Computed values

DFT (r2SCAN) run on K3Hg11 (Immm) finished: states at the Fermi level = 0.32 per eV per atom
DFT (r2SCAN) run on tetragonal Ni15MnSb4 (P4/mmm, tetragonal) finished: states at the Fermi level = 0.69 per eV per atom
DFT (r2SCAN) run on cubic ZnNi4Y (F-43m, cubic) finished: states at the Fermi level = 0.62 per eV per atom
DFT (r2SCAN) run on rhombohedral CuS2 (R-3m, rhombohedral) finished: states at the Fermi level = 0.43 per eV per atom